formula & symmetry & functional & net magnetisation [μB per formula unit] & saturation magnetisation μ_0M_s [T] \\
\hline
FeCm$_{4}$OS$_{6}$ & P6$_{3}$mc & r2SCAN meta-GGA & 3 & 0.14 \\